First-principles data

| Crystal | Symmetry | Method | Remark | Magnetic moment [μB/formula unit] |
|---|---|---|---|---|
| olivine FePO<sub>4</sub> | Pnma, #62 | r2SCAN+U | - | 0.00 |
| Y<sub>3</sub>Ga<sub>4</sub> | Immm, #71 | r2SCAN | the magnetic order is undecided | 0.68 |
| V<sub>17</sub>S<sub>32</sub> | P-3m1, #164 | r2SCAN | the magnetic order is undecided | 21.00 |
| Ni<sub>12</sub>Zn<sub>4</sub>B | Im-3m, #229 | r2SCAN | - | 3.90 |
| Fe<sub>2</sub>Co<sub>7</sub>Si<sub>3</sub> | Immm, #71 | PBEsol | - | 14.04 |
| FeGeO<sub>3</sub>(OH) | P2<sub>1</sub>, #4 | r2SCAN+U | - | 0.00 |
| PrAgAl<sub>3</sub> | I4mm, #107 | BEEF-vdW | other calculations of this phase find no net moment | 2.34 |
| Cu3TaTeSe3 | R3m | HSE06+D3 | - | 0.00 |
| Cr<sub>2</sub>AlGaO<sub>6</sub> | R3, #146 | LDA | not the ground state | 6.0 |
| MnCo<sub>2</sub>Al<sub>4</sub> | R-3m, #166 | r2SCAN | - | 0.00 |
| U<sub>6</sub>Co | I4/mcm, #140 | r2SCAN | the magnetic order is undecided | 1.7 |
| Ge<sub>11</sub>TcTe<sub>8</sub>Se<sub>4</sub> | P3m1, #156 | r2SCAN+rVV10 | - | 1.00 |
| Mn<sub>3</sub>HgS<sub>3</sub>Se | Pm, #6 | PBE | another spin order may be lower | 15.00 |
| ScHfRuCo | P4mm, #99 | r2SCAN | - | 0.41 |
| VMoCoAgZnSi | Pm | r2SCAN | the magnetic order is undecided | 0.94 |
| Ba<sub>3</sub>WN<sub>4</sub> | Pbca, #61 | r2SCAN | - | 0.00 |